We ran DFT (r2SCAN) on MoAlGe in #153 and found that its unscreened free-carrier plasma energy ħω_p is 2.70 eV, its minimum unscreened ħω_p over polarizations is 2.27 eV, its lowest plasmon frequency is 20.30 eV, its solar-weighted absorptance of an optically thick sample is 54 %, its visible transmittance T_vis at a film thickness of 10 nm is 26 % and its hyperbolic bandwidth is 0.01 eV.
We ran DFT (r2SCAN) on Y2Rh2Si in #15 and found that its unscreened free-carrier plasma energy ħω_p is 2.98 eV, its minimum unscreened ħω_p over polarizations is 2.13 eV, its lowest plasmon frequency is 14.59 eV, its solar-weighted absorptance of an optically thick sample is 44 %, its visible transmittance T_vis at a film thickness of 10 nm is 29 % and its hyperbolic bandwidth is 0.00 eV.
When Fe5Co3 in Pmmm is calculated with DFT (r2SCAN), the unscreened free-carrier plasma energy ħω_p is 6.19 eV, the minimum unscreened ħω_p over polarizations is 6.08 eV, the lowest plasmon frequency is 6.96 eV, the negative of the ratio of the real to the imaginary part of the permittivity at 633 nm is 0.02, the solar-weighted absorptance of an optically thick sample is 38 % and the visible transmittance T_vis at a film thickness of 10 nm is 23 %.
When ScMgRh in #107 is calculated with DFT (r2SCAN), the unscreened free-carrier plasma energy ħω_p is 1.93 eV, the minimum unscreened ħω_p over polarizations is 1.79 eV, the lowest plasmon frequency is 11.86 eV, the solar-weighted absorptance of an optically thick sample is 44 %, the visible transmittance T_vis at a film thickness of 10 nm is 35 % and the hyperbolic bandwidth is 0.00 eV.
We ran DFT (r2SCAN) on TiNb6Mo5 in #65 and found that its unscreened free-carrier plasma energy ħω_p is 5.65 eV, its minimum unscreened ħω_p over polarizations is 4.86 eV, its lowest plasmon frequency is 10.91 eV, its negative of the ratio of the real to the imaginary part of the permittivity at 633 nm is 0.10, its solar-weighted absorptance of an optically thick sample is 32 % and its visible transmittance T_vis at a film thickness of 10 nm is 18 %.
We ran DFT (r2SCAN) on WPd6Ga in #123 and found that its unscreened free-carrier plasma energy ħω_p is 3.20 eV, its minimum unscreened ħω_p over polarizations is 2.60 eV, its lowest plasmon frequency is 21.48 eV, its solar-weighted absorptance of an optically thick sample is 37 %, its visible transmittance T_vis at a film thickness of 10 nm is 10 % and its hyperbolic bandwidth is 0.00 eV.
We ran DFT (r2SCAN) on Sr2Pt4Ga3Sn in #115 and found that its unscreened free-carrier plasma energy ħω_p is 4.44 eV, its minimum unscreened ħω_p over polarizations is 2.83 eV, its lowest plasmon frequency is 12.75 eV, its negative of the ratio of the real to the imaginary part of the permittivity at 633 nm is 0.63, its solar-weighted absorptance of an optically thick sample is 33 % and its visible transmittance T_vis at a film thickness of 10 nm is 32 %.
When SrY2Zn6 in #191 is calculated with DFT (r2SCAN), the unscreened free-carrier plasma energy ħω_p is 4.51 eV, the minimum unscreened ħω_p over polarizations is 3.90 eV, the lowest plasmon frequency is 12.43 eV, the negative of the ratio of the real to the imaginary part of the permittivity at 633 nm is 1.0, the solar-weighted absorptance of an optically thick sample is 34 % and the visible transmittance T_vis at a film thickness of 10 nm is 49 %.
We ran DFT (r2SCAN) on DyPtSn in #189 and found that its unscreened free-carrier plasma energy ħω_p is 2.95 eV, its minimum unscreened ħω_p over polarizations is 2.30 eV, its lowest plasmon frequency is 14.76 eV, its solar-weighted absorptance of an optically thick sample is 49 %, its visible transmittance T_vis at a film thickness of 10 nm is 24 % and its hyperbolic bandwidth is 0.01 eV.
We ran DFT (r2SCAN) on AgZn2Al in #25 and found that its unscreened free-carrier plasma energy ħω_p is 7.26 eV, its minimum unscreened ħω_p over polarizations is 6.71 eV, its lowest plasmon frequency is 12.07 eV, its negative of the ratio of the real to the imaginary part of the permittivity at 633 nm is 0.81, its solar-weighted absorptance of an optically thick sample is 21 % and its visible transmittance T_vis at a film thickness of 10 nm is 11 %.
When TaNb12Pd3 in Pmmm is calculated with DFT (r2SCAN), the unscreened free-carrier plasma energy ħω_p is 2.42 eV, the minimum unscreened ħω_p over polarizations is 2.02 eV, the lowest plasmon frequency is 10.24 eV, the negative of the ratio of the real to the imaginary part of the permittivity at 633 nm is 0.29, the solar-weighted absorptance of an optically thick sample is 31 % and the visible transmittance T_vis at a film thickness of 10 nm is 13 %.
When Y4Ir3Ag in R-3m is calculated with DFT (r2SCAN), the unscreened free-carrier plasma energy ħω_p is 4.57 eV, the lowest plasmon frequency is 10.62 eV, the negative of the ratio of the real to the imaginary part of the permittivity at 633 nm is 0.47, the solar-weighted absorptance of an optically thick sample is 40 %, the visible transmittance T_vis at a film thickness of 10 nm is 39 % and the hyperbolic bandwidth is 0.00 eV.
We ran DFT (r2SCAN) on Au2Zn in #139 and found that its unscreened free-carrier plasma energy ħω_p is 8.71 eV, its negative of the ratio of the real to the imaginary part of the permittivity at 633 nm is 2.5, its solar-weighted absorptance of an optically thick sample is 16 %, its visible transmittance T_vis at a film thickness of 10 nm is 40 %, its hyperbolic bandwidth is 0.00 eV and its mean imaginary dielectric constant ε₂ due to interband transitions at wavelengths of 800 to 2500 nm is 28.
When PtO(PO4) in #15 is calculated with DFT (r2SCAN), the unscreened free-carrier plasma energy ħω_p is 1.55 eV, the minimum unscreened ħω_p over polarizations is 0.60 eV, the lowest plasmon frequency is 1.67 eV, the extent of the optically clear region above the plasmon energy is 0.00 eV, the solar-weighted absorptance of an optically thick sample is 75 % and the visible transmittance T_vis at a film thickness of 10 nm is 85 %.
We ran DFT (r2SCAN) on BaGa2Al4 in #65 and found that its unscreened free-carrier plasma energy ħω_p is 5.79 eV, its minimum unscreened ħω_p over polarizations is 4.31 eV, its lowest plasmon frequency is 12.53 eV, its negative of the ratio of the real to the imaginary part of the permittivity at 633 nm is 0.24, its solar-weighted absorptance of an optically thick sample is 30 % and its visible transmittance T_vis at a film thickness of 10 nm is 12 %.
We ran DFT (r2SCAN) on TiMnRuRh in #216 and found that its unscreened free-carrier plasma energy ħω_p is 3.81 eV, its lowest plasmon frequency is 9.98 eV, its solar-weighted absorptance of an optically thick sample is 41 %, its visible transmittance T_vis at a film thickness of 10 nm is 14 % and its mean imaginary dielectric constant ε₂ due to interband transitions at wavelengths of 800 to 2500 nm is 35.
When SrNi2Si2N in #139 is calculated with DFT (r2SCAN), the unscreened free-carrier plasma energy ħω_p is 3.91 eV, the minimum unscreened ħω_p over polarizations is 2.64 eV, the lowest plasmon frequency is 16.33 eV, the negative of the ratio of the real to the imaginary part of the permittivity at 633 nm is 0.13, the solar-weighted absorptance of an optically thick sample is 47 % and the visible transmittance T_vis at a film thickness of 10 nm is 51 %.
When Ca2Pd2Pt in #71 is calculated with DFT (r2SCAN), the unscreened free-carrier plasma energy ħω_p is 3.44 eV, the minimum unscreened ħω_p over polarizations is 2.76 eV, the lowest plasmon frequency is 7.96 eV, the solar-weighted absorptance of an optically thick sample is 48 %, the visible transmittance T_vis at a film thickness of 10 nm is 35 % and the hyperbolic bandwidth is 0.00 eV.
When YSc2Ni4Si4 in #71 is calculated with DFT (r2SCAN), the unscreened free-carrier plasma energy ħω_p is 2.76 eV, the minimum unscreened ħω_p over polarizations is 2.06 eV, the lowest plasmon frequency is 17.25 eV, the solar-weighted absorptance of an optically thick sample is 50 %, the visible transmittance T_vis at a film thickness of 10 nm is 23 % and the hyperbolic bandwidth is 0.00 eV.
We ran DFT (r2SCAN) on La2Pd3AuAl4 in #115 and found that its unscreened free-carrier plasma energy ħω_p is 4.36 eV, its minimum unscreened ħω_p over polarizations is 3.12 eV, its lowest plasmon frequency is 12.27 eV, its negative of the ratio of the real to the imaginary part of the permittivity at 633 nm is 0.71, its solar-weighted absorptance of an optically thick sample is 34 % and its visible transmittance T_vis at a film thickness of 10 nm is 36 %.
When MgTiPtZn in #216 is calculated with DFT (r2SCAN), the unscreened free-carrier plasma energy ħω_p is 2.66 eV, the lowest plasmon frequency is 13.54 eV, the negative of the ratio of the real to the imaginary part of the permittivity at 633 nm is 0.23, the solar-weighted absorptance of an optically thick sample is 43 %, the visible transmittance T_vis at a film thickness of 10 nm is 28 % and the mean imaginary dielectric constant ε₂ due to interband transitions at wavelengths of 800 to 2500 nm is 37.
We ran r²SCAN+rVV10 on NiTiTe2 in #64 and found that its unscreened free-carrier plasma energy ħω_p is 1.83 eV, its minimum unscreened ħω_p over polarizations is 0.93 eV, its lowest plasmon frequency is 17.77 eV, its solar-weighted absorptance of an optically thick sample is 57 %, its visible transmittance T_vis at a film thickness of 10 nm is 34 % and its hyperbolic bandwidth is 0.00 eV.
When LaNiCuAl5 in #44 is calculated with DFT (r2SCAN), the unscreened free-carrier plasma energy ħω_p is 4.62 eV, the minimum unscreened ħω_p over polarizations is 4.30 eV, the lowest plasmon frequency is 14.55 eV, the solar-weighted absorptance of an optically thick sample is 41 %, the visible transmittance T_vis at a film thickness of 10 nm is 15 % and the hyperbolic bandwidth is 0.00 eV.
When MnGe in #191 is calculated with DFT (r2SCAN), the unscreened free-carrier plasma energy ħω_p is 4.50 eV, the minimum unscreened ħω_p over polarizations is 3.22 eV, the lowest plasmon frequency is 18.32 eV, the solar-weighted absorptance of an optically thick sample is 46 %, the visible transmittance T_vis at a film thickness of 10 nm is 23 % and the hyperbolic bandwidth is 0.00 eV.